Calculated properties

DFT-r2SCAN gives Cu2Ag2Au7 (Imm2) a copper 3d occupation number per atom of 9.8, an EF-referenced center of mass of the occupied Cu 3d partial DOS of -2.33 eV, a silver 4d occupation number per atom of 9.9, an EF-referenced center of mass of the occupied Ag 4d partial DOS of -4.62 eV, a gold 5d occupation number per atom of 9.8 and an EF-referenced center of mass of the occupied Au 5d partial DOS of -4.27 eV.

r2SCAN and r2SCAN+rVV10 predicts that BiGaAl2Se6 (C2/c) has an ε(0) of 13.